{"formula": "Al2Pd8Si", "sg": "C2/m", "xc": "r2SCAN", "C11 [GPa]": 178, "C12 [GPa]": 139, "C13 [GPa]": 141, "C22 [GPa]": 248, "C23 [GPa]": 142, "C33 [GPa]": 232}
{"formula": "C20H28S4", "sg": "P-1", "xc": "r2SCAN+rVV10", "C24 [GPa]": 2.1, "C25 [GPa]": -0.2, "C26 [GPa]": -2.0, "C34 [GPa]": -1.7, "C35 [GPa]": 2.2, "C36 [GPa]": 1.2}
{"formula": "GaBa3Sb", "sg": "C2/m", "xc": "r2SCAN+rVV10", "C46 [GPa]": -4.9}
{"formula": "Ge2SeS", "sg": "P21/m", "xc": "r2SCAN+rVV10", "C44 [GPa]": 19.8, "C55 [GPa]": 17.5, "C66 [GPa]": 41.0, "C15 [GPa]": 0.2, "C25 [GPa]": 0.3, "C35 [GPa]": 0.3}
{"formula": "GaV2O5", "sg": "C2/c", "xc": "r2SCAN+U", "C44 [GPa]": 70.5, "C55 [GPa]": 73.0, "C66 [GPa]": 108, "C15 [GPa]": -1.9, "C25 [GPa]": 3.6, "C35 [GPa]": -10.3}
{"formula": "Sc2Mo", "sg": "C2/m", "xc": "r2SCAN", "C46 [GPa]": -7.9}
{"formula": "Cu2Rh4Sr3", "sg": "C2/m", "xc": "r2SCAN", "C11 [GPa]": 115, "C12 [GPa]": 33.7, "C13 [GPa]": 48.7, "C22 [GPa]": 161, "C23 [GPa]": 66.7, "C33 [GPa]": 149}
{"formula": "HfMgF6", "sg": "Fm-3m", "xc": "r2SCAN", "C11 [GPa]": 205, "C12 [GPa]": 21.9, "C44 [GPa]": 22.1}
{"formula": "Ag6CaF12", "sg": "P1", "xc": "r2SCAN", "C11 [GPa]": 55.9, "C12 [GPa]": 32.6, "C13 [GPa]": 44.9, "C22 [GPa]": 68.0, "C23 [GPa]": 47.7, "C33 [GPa]": 104}
{"formula": "Au2Cu2Pt", "sg": "Cmmm", "xc": "r2SCAN", "remark": "elastically unstable", "C11 [GPa]": 258, "C12 [GPa]": 157, "C13 [GPa]": 104, "C22 [GPa]": 199, "C23 [GPa]": 139, "C33 [GPa]": 254}
{"formula": "TaScCa2O6", "sg": "P21/m", "xc": "r2SCAN", "C11 [GPa]": 269, "C12 [GPa]": 90.3, "C13 [GPa]": 117, "C22 [GPa]": 322, "C23 [GPa]": 95.8, "C33 [GPa]": 297}
{"formula": "Ga6NiCo5", "sg": "Cmmm", "xc": "r2SCAN", "C11 [GPa]": 319, "C12 [GPa]": 76.1, "C13 [GPa]": 140, "C22 [GPa]": 316, "C23 [GPa]": 138, "C33 [GPa]": 268}